Calculated properties

GeSi6 in R3m, no. 160 | GFN1-xTB (tight binding) | unit cell volume (hexagonal axes) 935.6 Å³ | number of atoms in the cell 42